Simulation summary

B2 HfOs by DFT (PBEsol) => unit cell volume (2 atoms) 33.53 Å³
gamma-CuTi-type AgTi by EAM (force field) => cell volume (4 atoms) 70.80 Å³, volume per atom 17.70 Å³
Cr2InNb3 (Pmma, #51) by DFT (r2SCAN) => volume of the unit cell (Z = 4) 403.9 Å³
W2Mo3Si3 (Ibam) by DFT (r2SCAN) => cell volume V 455.4 Å³, number of formula units Z 4, volume per atom 14.23 Å³
LaLi3PSb (P3m1, #156) by DFT (PBE) => volume of the unit cell 123.3 Å³, number of atoms in the cell 6
Cl6Cu2Pb (R3, #146) by HSE06+D3(BJ) => unit cell volume (hexagonal axes) 629.0 Å³, number of atoms in the cell 27
HfSnS4 (P3m1) by PET-OMat-S+D3(BJ) (machine-learned potential) => volume of the unit cell 133.4 Å³, number of formula units Z 1
LaAlO3 (I4/mcm) by MACE-MPA-0 (machine-learned potential) => volume of the unit cell (Z = 4) 223.2 Å³, volume per atom 11.16 Å³
GeP2Si (Cm, #8) by PBE+D3(BJ) => cell volume V 467.0 Å³, number of formula units Z 6
CdNa2O4Si (I-42m, #121) by DFT (r2SCAN) => cell volume 216.0 Å³, number of formula units Z 2
MgMn6Ge6 (P6/mmm) by PET-OMat-S (machine-learned potential) => unit cell volume (13 atoms) 185.3 Å³
MgAl5 (P63/mmc) by DFT (r2SCAN) => unit cell volume (Z = 2) 202.4 Å³
As4La3Y (Cmmm, #65) by MACE-MPA-0 (machine-learned potential) => unit cell volume 456.6 Å³, number of atoms in the cell 16
CHf2O2 (P-3m1, #164) by r2SCAN+rVV10 => unit cell volume 57.90 Å³, number of atoms in the cell 5
W4C2SiGe (P-6m2) by DFT (r2SCAN) => unit cell volume (8 atoms) 104.6 Å³
CoGa4Sm (Cmcm, #63) by DFT (r2SCAN) => cell volume V 410.9 Å³, number of formula units Z 4
Bi2S2Se (P2/m) by PBE+D3(BJ) => volume of the conventional unit cell (10 atoms) 263.2 Å³
Ru2Sm (R-3m, #166) by DFT (PBE) => unit cell volume (hexagonal axes) 993.1 Å³, number of formula units Z 18
Rb (Im-3m) by PET-OMat-S (machine-learned potential) => conventional cell volume (2 atoms) 180.9 Å³
VSiGe (P3112) by PET-OMat-S (machine-learned potential) => volume of the conventional unit cell 123.9 Å³, number of atoms in the cell 9
Mg2N2O7 (C2/m, #12) by MACE-MPA-0+D3(BJ) (machine-learned potential) => cell volume V 208.8 Å³, number of atoms in the cell 22
Al5P3Sb2 (I-4m2, #119) by PET-OMAD-S (machine-learned potential) => volume of the unit cell 471.6 Å³, number of atoms in the cell 20, volume per atom 23.58 Å³
LaNi2 (C2/m, #12) by DFT (r2SCAN) => cell volume V 222.1 Å³, number of formula units Z 4
cubic perovskite BaNbO3 (Pm-3m, #221) by DFT (r2SCAN) => cell volume V 68.92 Å³, number of formula units Z 1